{"compound": "AgNi2Ta", "space_group": "No. 123", "method": "hybrid DFT (HSE06)", "conventional cell volume (Z = 1) [Å³]": 57.52, "volume per atom [Å³]": 14.38}
{"compound": "Nb5HfC4", "space_group": "No. 12", "method": "DFT (r2SCAN)", "conventional cell volume (20 atoms) [Å³]": 267.2, "volume per atom [Å³]": 13.36}
{"compound": "TiZrBa2O6", "space_group": "No. 25", "method": "DFT (PBE)", "conventional cell volume [Å³]": 143.8, "number of formula units Z": 1}
{"compound": "SrAgAl", "space_group": "P-6m2", "method": "DFT (r2SCAN)", "conventional cell volume (Z = 1) [Å³]": 80.25}
{"compound": "AlN", "method": "DFT (PBEsol)", "conventional cell volume [Å³]": 41.84, "number of formula units Z": 2}
{"compound": "Cs2SO4", "space_group": "Pnma", "method": "r²SCANh", "conventional cell volume (28 atoms) [Å³]": 565.3}
{"compound": "Al3GaAsPSb2", "space_group": "No. 8", "method": "hybrid DFT (HSE06)", "conventional cell volume [Å³]": 404.3, "number of formula units Z": 2}
{"compound": "ScHf2Rh3", "space_group": "P4/mmm", "method": "r²SCAN+SOC", "conventional cell volume (Z = 1) [Å³]": 102.3, "volume per atom [Å³]": 17.04}